DFT results

[PBEsol] Ba4CuZn (space group P4/mmm): lowest zone-center optical phonon frequency (negative if imaginary) = 24.44 cm-1, ab-plane electron-phonon resistivity at 300 K = 55.24 μΩ·cm, c-axis ρe-ph at 300 K = 91.36 μΩ·cm, electron-phonon coupling constant λ = 0.607, average distance an electron travels between collisions at 300 K = 3.026 nm
[r2SCAN] Pd8Pt2Bi (space group C2/m): imaginary dielectric function ε2 (interband only) at 0.5 eV = 156, imaginary dielectric function ε2 (interband only) at 0.75 eV = 92, imaginary dielectric function ε2 (interband only) at 1 eV = 58, imaginary dielectric function ε2 (interband only) at 1.25 eV = 42, imaginary dielectric function ε2 (interband only) at 1.5 eV = 31, imaginary dielectric function ε2 (interband only) at 2 eV = 20
[r2SCAN] orthorhombic Ba5(BO3)3F (space group #62): shortest B–O distance = 1.38 Å, shortest Ba–F distance = 2.62 Å, shortest Ba–O distance = 2.62 Å
[r2SCAN with HSE06 band edges] rhombohedral Li2ScIO6 (space group #146), O vacancy defect, site 9b at 0.05 0.68 0.29 (remark: further charges may be stable): ZPL of the conduction-band-to-defect transition (initial charge state +1) = 2.52 eV, Franck–Condon relaxation energy on electron trapping by the +1 charge state = 1.20 eV, avg. phonon energy (e⁻ capture at q = +1) = 74 meV, lower limit on the Huang–Rhys factor for electron capture by a center of charge +1 = 16.2, classical energy barrier to non-radiative electron capture by the defect in charge state +1 = 0.36 eV, peak photon energy emitted if electron capture by the +1 charge state is radiative = 1.32 eV